First-principles data

We ran r2SCAN on CaCd3O4 (Pm-3m) and found that its lowest ω_opt(Γ) (< 0 if imaginary) is 101.6 cm-1.
When rhombohedral tungsten disulfide (+2.25% [11-20]/[0001] shear strain) is calculated with MACE-MPA-0+D3(BJ) (machine-learned potential), the lowest ω_opt(Γ) (< 0 if imaginary) is 276.6 cm-1.